First-principles data

DFT (r2SCAN) predicts that RbNiNpS₄ (No. 11) has an E above hull of 102 meV atom⁻¹, a cohesive energy E_c of 4.31 eV per atom, a ρ of 5.05 g/cm³ and a ΔE_f with SOC of -1.223 eV per atom.
hybrid DFT (HSE06) gives In2USnO8 (Cmmm) a computed band gap of 3.6 eV.
r²SCAN+rVV10 with HSE06 band edges gives Moᵢ in WMoSe₄ (No. 35) an unpaired electron number in the q = +1 state of 1, an unpaired electron number in the q = 0 state of 0.00 and an unpaired electron number in the q = -1 state of 1.
DFT (r2SCAN) gives Ti₃Fe₂Pd (No. 123) an elastic stiffness constant C11 of 218 GPa, an elastic stiffness constant C12 of 90.4 GPa, an elastic stiffness constant C13 of 104 GPa, an elastic stiffness constant C33 of 234 GPa, an elastic stiffness constant C44 of 57.5 GPa and an elastic stiffness constant C66 of 56.4 GPa.
DFT (r2SCAN) gives Hf₃FeAl₃Ge₂ (No. 189) an avg. Bader charge (Hf) of 1.38 e, an avg. Bader charge (Fe) of -3.60 e, an avg. Bader charge (Al) of 1.40 e and an avg. Bader charge (Ge) of -2.37 e.
DFT (r2SCAN) gives BaAg₂InSe₄ (100) (No. 121) (thickness t = 10.8 Å) a mean NN distance of 2.647 Å, a film thickness (nucleus to nucleus) of 10.22 Å and a closest atom–atom distance of 2.513 Å.
r²SCAN+rVV10 predicts that C₂₀H₁₈N₄O₁₂S₂ (No. 2) has a minimum oxygen–sulfur bond distance d_min of 1.45 Å.
r²SCAN+rVV10 with HSE06 band edges predicts that R-3m HgIn(11-20) on I-42d ZnSnSb2(100) (remark: this method failed a lab check: a barrier's change between two metals on one substrate) has an electron Schottky barrier of 0.28 eV and a hole Schottky barrier of 0.08 eV.
DFT (r2SCAN) predicts that CaNiAl₉ (101̄0) (No. 194) (outermost layer a half-occupied layer of Ca, subsurface Al) has a directionally averaged tensile surface stress of 0.3 N/m.
DFT-PBEsol gives Sr₂Br₃Cl (No. 115) a linear birefringence (e-ray index minus o-ray index) of -0.001.
r²SCAN+rVV10 shifted to the HSE06 gap gives C₁₂H₁₆Br₂N₄NiO₄ (No. 14) an index of refraction at 589 nm for light polarized 13° from the c-axis of 1.57, a refractive index for 589 nm light polarised parallel to the b-axis of 1.85 and a n(589 nm) at 34° from the a axis of 1.86.
r²SCAN+U gives Cu₄ZnPt₃O₈ (No. 12) a computed band gap of 0.8 eV.